Computed values

- orthorhombic La₂CuInS₅ in Pnma, No. 62, at 300 K: r2SCAN median mean free path of heat carriers 16 nm, median group velocity vg of the heat carriers 2.2 km/s, median heat-carrier lifetime 7.9 ps
- Ga2(HPO3)3 in P63/m, at 300 K: r2SCAN median mean free path of heat carriers 32 nm, median group velocity vg of the heat carriers 2.7 km/s, median heat-carrier lifetime 9.1 ps
- orthorhombic GaAl₃N₄ in Pmn2₁, No. 31, at 600 K: r2SCAN median mean free path of heat carriers 200 nm, median group velocity vg of the heat carriers 5.2 km/s, median heat-carrier lifetime 33 ps
- Ca2HfZrN4 in P2/m, at 600 K: r2SCAN median mean free path of heat carriers 4.8 nm, median group velocity vg of the heat carriers 3.7 km/s, median heat-carrier lifetime 1.6 ps
- monoclinic CaCu(SeO₃)₂ in C2/c, No. 15, at 300 K: r2SCAN median mean free path of heat carriers 14 nm, median group velocity vg of the heat carriers 2.3 km/s, median heat-carrier lifetime 5.8 ps
- orthorhombic TiOF₂ in C222₁, No. 20, at 600 K: r²SCAN+rVV10 median mean free path of heat carriers 5.3 nm, median group velocity vg of the heat carriers 3.1 km/s, median heat-carrier lifetime 1.9 ps
- monoclinic Cd₂Si₂AsP₃ in C2, No. 5, at 600 K: r2SCAN median mean free path of heat carriers 160 nm, median group velocity vg of the heat carriers 2.9 km/s, median heat-carrier lifetime 47 ps
- rhombohedral MgNi₂IrO₆ in R3, No. 146, at 300 K: r²SCAN+U median mean free path of heat carriers 62 nm, median group velocity vg of the heat carriers 3.3 km/s, median heat-carrier lifetime 17 ps
- cotunnite-type BaBrCl, at 300 K: r²SCAN+rVV10 median mean free path of heat carriers 5.3 nm, median group velocity vg of the heat carriers 1.4 km/s, median heat-carrier lifetime 3.6 ps
- Cr2ZrS4 in C2/m, at 300 K: r2SCAN median mean free path of heat carriers 31 nm, median group velocity vg of the heat carriers 3.2 km/s, median heat-carrier lifetime 8.6 ps
- monoclinic Lu₂Ti₂O₇ in C2/m, No. 12, at 600 K: r2SCAN median mean free path of heat carriers 18 nm, median group velocity vg of the heat carriers 2.7 km/s, median heat-carrier lifetime 6.2 ps
- Fe2O(PO4) in C2/c, at 300 K: r²SCAN+U median mean free path of heat carriers 8.7 nm, median group velocity vg of the heat carriers 3.2 km/s, median heat-carrier lifetime 2.9 ps
- rhombohedral TlLuTe₂ in R3̄m, No. 166, at 300 K: r²SCAN+rVV10 median mean free path of heat carriers 15 nm, median group velocity vg of the heat carriers 1.4 km/s, median heat-carrier lifetime 10 ps
- monoclinic ScNbO₄ in C2/m, No. 12, at 600 K: r2SCAN median mean free path of heat carriers 16 nm, median group velocity vg of the heat carriers 3.5 km/s, median heat-carrier lifetime 3.5 ps
- CaMnSe2 in R-3m, at 300 K: r2SCAN median mean free path of heat carriers 6.5 nm, median group velocity vg of the heat carriers 2.1 km/s, median heat-carrier lifetime 3.2 ps
- tetragonal Ta₄Ir₅Sb₅ in I4̄, No. 82, at 600 K: r2SCAN median mean free path of heat carriers 50 nm, median group velocity vg of the heat carriers 2.3 km/s, median heat-carrier lifetime 19 ps
- orthorhombic GaVO₃ in Cmcm, No. 63, at 600 K: r²SCAN+U median mean free path of heat carriers 13 nm, median group velocity vg of the heat carriers 4.0 km/s, median heat-carrier lifetime 3.2 ps
- tetragonal Ba₂FeO₃F in P4/nmm, No. 129, at 300 K: r²SCAN+U median mean free path of heat carriers 23 nm, median group velocity vg of the heat carriers 2.3 km/s, median heat-carrier lifetime 8.5 ps
- trigonal SrMoSbO₆ in P3̄1c, No. 163, at 600 K: r²SCAN+U median mean free path of heat carriers 7.4 nm, median group velocity vg of the heat carriers 2.8 km/s, median heat-carrier lifetime 2.7 ps
- BaTb2ZnO5 in Pnma, at 600 K: r2SCAN median mean free path of heat carriers 18 nm, median group velocity vg of the heat carriers 2.6 km/s, median heat-carrier lifetime 6.4 ps
- monoclinic BeP₂ in C2/c, No. 15, at 600 K: r2SCAN median mean free path of heat carriers 150 nm, median group velocity vg of the heat carriers 4.7 km/s, median heat-carrier lifetime 28 ps
- monoclinic Cd₃O₂S in Cc, No. 9, at 300 K: r2SCAN median mean free path of heat carriers 28 nm, median group velocity vg of the heat carriers 1.9 km/s, median heat-carrier lifetime 16 ps
- monoclinic MnZrSe₃ in P2₁/m, No. 11, at 300 K: r²SCAN+rVV10 median mean free path of heat carriers 15 nm, median group velocity vg of the heat carriers 1.9 km/s, median heat-carrier lifetime 7.2 ps
- α-SrTa₂O₆, at 600 K: r2SCAN median mean free path of heat carriers 7.7 nm, median group velocity vg of the heat carriers 2.6 km/s, median heat-carrier lifetime 3.1 ps
- tetragonal Ca₂MgBiN in P4/mmm, No. 123, at 300 K: r2SCAN median mean free path of heat carriers 13 nm, median group velocity vg of the heat carriers 2.5 km/s, median heat-carrier lifetime 7.6 ps
- triclinic Gd₃AlCrS₇ in P1, No. 1, at 300 K: r2SCAN median mean free path of heat carriers 34 nm, median group velocity vg of the heat carriers 2.4 km/s, median heat-carrier lifetime 13 ps
- tetragonal TmVO₄ in I4₁/amd, No. 141, at 600 K: r2SCAN median mean free path of heat carriers 13 nm, median group velocity vg of the heat carriers 2.9 km/s, median heat-carrier lifetime 4.0 ps
- rock salt HfC in Fm3̄m, No. 225, at 300 K: r2SCAN median mean free path of heat carriers 110 nm, median group velocity vg of the heat carriers 2.3 km/s, median heat-carrier lifetime 40 ps
- orthorhombic NaLiTe in Pnma, No. 62, at 300 K: r²SCAN+rVV10 median mean free path of heat carriers 18 nm, median group velocity vg of the heat carriers 1.9 km/s, median heat-carrier lifetime 11 ps
- cubic BaSnO3 in Pm-3m, at 600 K: r2SCAN median mean free path of heat carriers 6.5 nm, median group velocity vg of the heat carriers 3.3 km/s, median heat-carrier lifetime 2.8 ps
- wurtzite AlSb, at 300 K: r²SCAN+rVV10 median mean free path of heat carriers 270 nm, median group velocity vg of the heat carriers 2.4 km/s, median heat-carrier lifetime 90 ps
- BaGd2Se4 in Pnma, at 300 K: r²SCAN+rVV10 median mean free path of heat carriers 26 nm, median group velocity vg of the heat carriers 1.8 km/s, median heat-carrier lifetime 13 ps